Calculated properties

With DFT (PBEsol), we obtain for TaVSi (space group P4/nmm) a volume of the conventional unit cell (Z = 2) of 86.39 Å³. With DFT (r2SCAN), we obtain for Sc4PdAg (space group F-43m) a unit cell volume of 2010 Å³ and a number of atoms in the cell of 96. With r2SCANh, we obtain for La2SnO5 (space group Pnma) a unit cell volume of 491.5 Å³ and a number of formula units Z of 4. With PET-OMat-S (machine-learned potential), we obtain for Mn3RhN (space group Pm-3m) a unit cell volume of 59.56 Å³ and a number of atoms in the cell of 5.